Simulation summary

r²SCAN+rVV10 with HSE06 band edges gives a Pb₂O₃(100) [P2₁/c]/SrTiO₃(110) [Pm-3m] heterostructure a band offset VBM(Pb₂O₃) − VBM(SrTiO₃) of 1.13 eV and a band offset CBM(Pb₂O₃) − CBM(SrTiO₃) of -0.213 eV.

r²SCAN+rVV10 with dielectric-dependent hybrid r²SCAN band edges predicts that a CdSe(110) [F-43m]/ZnSnSb₂(110) [I-42d] heterostructure (remark: not checked against measurements) has a band offset VBM(CdSe) − VBM(ZnSnSb₂) of -1.59 eV and a band offset CBM(CdSe) − CBM(ZnSnSb₂) of -0.15 eV.

r²SCAN+rVV10 with HSE06 band edges predicts that a PdSe₂(001) [Pbca]/AlInAs₂(001) [P-4m2] [zincblende (100)] heterostructure has a band offset VBM(PdSe₂) − VBM(AlInAs₂) of -0.187 eV and a band offset CBM(PdSe₂) − CBM(AlInAs₂) of -0.915 eV.

r²SCAN+rVV10 with HSE06 band edges predicts that a La₂Si₂O₇(001) [P2₁/c]/GeSe(100) [Pnma] heterostructure has a band offset VBM(La₂Si₂O₇) − VBM(GeSe) of -2.56 eV and a band offset CBM(La₂Si₂O₇) − CBM(GeSe) of 3.06 eV.

r²SCAN+rVV10 with HSE06 band edges gives Fm-3m LiCl(100) on P42/nmc HfO2(100), fit 3 a band offset VBM(LiCl) − VBM(HfO₂) of 0.299 eV and a band offset CBM(LiCl) − CBM(HfO₂) of 1.89 eV.

r²SCAN+rVV10 with HSE06 band edges gives a SnS₂(0001) [P-3m1]/Bi₂Te₂S(0001) [R-3m] heterostructure a band offset VBM(SnS₂) − VBM(Bi₂Te₂S) of -1.89 eV and a band offset CBM(SnS₂) − CBM(Bi₂Te₂S) of 0.163 eV.

r²SCAN+rVV10 with HSE06 band edges predicts that C2/c MgGeO3(110) on Fddd RuAl2(111) has a band offset VBM(MgGeO₃) − VBM(RuAl₂) of -4.72 eV and a band offset CBM(MgGeO₃) − CBM(RuAl₂) of -0.728 eV.

r²SCAN+rVV10 with HSE06 band edges gives a SrZn₂P₂(10-11) [P-3m1]/MgS(100) [Fm-3m] heterostructure a band offset VBM(SrZn₂P₂) − VBM(MgS) of 1.91 eV and a band offset CBM(SrZn₂P₂) − CBM(MgS) of -0.484 eV.

r²SCAN+rVV10 with dielectric-dependent hybrid r²SCAN band edges predicts that F-43m AgI(110) on P-4m2 HgCdTe2(112) [zincblende (110)], fit 3 (remark: not checked against measurements) has a band offset VBM(AgI) − VBM(HgCdTe₂) of -0.75 eV and a band offset CBM(AgI) − CBM(HgCdTe₂) of 1.71 eV.

r²SCAN+rVV10 with HSE06 band edges gives a CuInSe₂(101) [I-42d]/CuInS₂(101) [I-42d] heterostructure, fit 2 (remark: not checked against measurements) a band offset VBM(CuInSe₂) − VBM(CuInS₂) of 0.26 eV and a band offset CBM(CuInSe₂) − CBM(CuInS₂) of -0.19 eV. Experimentally, the interface of CuInS2 with CuInSe2 has a valence band offset of 0.87 eV (in size, core-level XPS).

r²SCAN+rVV10 with HSE06 band edges gives a Ba₅Sb₄(201) [Cmce]/ErNiSb(110) [F-43m] heterostructure (remark: 4f levels left out) a band offset VBM(Ba₅Sb₄) − VBM(ErNiSb) of -0.46 eV and a band offset CBM(Ba₅Sb₄) − CBM(ErNiSb) of -0.15 eV.

r²SCAN+rVV10 with HSE06 band edges predicts that F-43m ScPdSb(110) on I-42d CuInS2(110) has a band offset VBM(ScPdSb) − VBM(CuInS₂) of 1.20 eV and a band offset CBM(ScPdSb) − CBM(CuInS₂) of 0.408 eV.

r²SCAN+rVV10 with HSE06 band edges predicts that I-42m NiSi3P4(102) on Pbcn MgNb2O6(010) has a band offset VBM(NiSi₃P₄) − VBM(MgNb₂O₆) of 4.01 eV and a band offset CBM(NiSi₃P₄) − CBM(MgNb₂O₆) of -0.255 eV.

r²SCAN+rVV10 with HSE06 band edges gives a ZnSb₂O₆(100) [P4₂/mnm]/Ba₂SnO₄(001) [I4/mmm] heterostructure a band offset VBM(ZnSb₂O₆) − VBM(Ba₂SnO₄) of -2.48 eV and a band offset CBM(ZnSb₂O₆) − CBM(Ba₂SnO₄) of -4.09 eV.

r²SCAN+rVV10 with HSE06 band edges gives a Si(111) [Fd-3m]/RbTmO₂(10-14) [R-3m] heterostructure (remark: 4f levels left out) a band offset VBM(Si) − VBM(RbTmO₂) of 2.29 eV and a band offset CBM(Si) − CBM(RbTmO₂) of -1.71 eV.

r²SCAN+rVV10 with HSE06 band edges gives a NaCl(100) [Fm-3m]/BeTe(110) [F-43m] heterostructure, fit 2 a band offset VBM(NaCl) − VBM(BeTe) of -3.89 eV and a band offset CBM(NaCl) − CBM(BeTe) of 0.416 eV.

r²SCAN+rVV10 with HSE06 band edges predicts that a Ca₂PI(0001) [R-3m]/GdNbO₄(22-1) [C2/c] heterostructure (remark: 4f levels left out) has a band offset VBM(Ca₂PI) − VBM(GdNbO₄) of 2.63 eV and a band offset CBM(Ca₂PI) − CBM(GdNbO₄) of -0.230 eV.

r²SCAN+rVV10 with HSE06 band edges predicts that a ZrCoBi(110) [F-43m]/Li₂Se(110) [Fm-3m] heterostructure has a band offset VBM(ZrCoBi) − VBM(Li₂Se) of 2.75 eV and a band offset CBM(ZrCoBi) − CBM(Li₂Se) of 0.37 eV.

r²SCAN+rVV10 with HSE06 band edges gives a PaOBr₃(001) [C2/m]/LaOF(100) [P4/nmm] heterostructure a band offset VBM(PaOBr₃) − VBM(LaOF) of -1.22 eV and a band offset CBM(PaOBr₃) − CBM(LaOF) of -4.81 eV.

r²SCAN+rVV10 with HSE06 band edges gives F-43m CdS(100) on I-42d CdGeAs2(100), fit 3 (remark: not checked against measurements) a band offset VBM(CdS) − VBM(CdGeAs₂) of -1.78 eV and a band offset CBM(CdS) − CBM(CdGeAs₂) of -0.12 eV.

r²SCAN+rVV10 with HSE06 band edges predicts that a Bi₂O₂S(021) [Pnnm]/MgTe(10-10) [P6₃mc] heterostructure has a band offset VBM(Bi₂O₂S) − VBM(MgTe) of -0.23 eV.

r²SCAN+rVV10 with HSE06 band edges gives a MgGeP₂(001) [I-42d]/ZnSnAs₂(100) [I-42d] heterostructure (remark: not checked against measurements) a band offset VBM(MgGeP₂) − VBM(ZnSnAs₂) of -0.82 eV and a band offset CBM(MgGeP₂) − CBM(ZnSnAs₂) of 0.62 eV.

r²SCAN+rVV10 with HSE06 band edges predicts that a CaF₂(111) [Fm-3m]/GaAs(111)B [F-43m] heterostructure, fit 2 has a band offset VBM(CaF₂) − VBM(GaAs) of -5.11 eV and a band offset CBM(CaF₂) − CBM(GaAs) of 3.07 eV.

r²SCAN+rVV10 with HSE06 band edges predicts that a MoS₂(0001) [P6₃/mmc]/PbZrO₃(100) [Pbam] heterostructure has a band offset VBM(MoS₂) − VBM(PbZrO₃) of -0.200 eV and a band offset CBM(MoS₂) − CBM(PbZrO₃) of -2.29 eV.